Computed values

[r2SCAN meta-GGA] orthorhombic Ir3B2 (Fdd2, No. 43): cell volume V (40 atoms) = 475.2 Å³
[r2SCAN meta-GGA] tetragonal AlTa2O6 (P42/mnm, No. 136): cell volume V (18 atoms) = 192.4 Å³
[revPBE] orthorhombic NbTaO4 (Cmmm, No. 65): cell volume V (12 atoms) = 145.5 Å³
[r2SCAN meta-GGA] RbLi3Ta4O12 (Im-3): cell volume V = 449.6 Å³, number of formula units Z = 2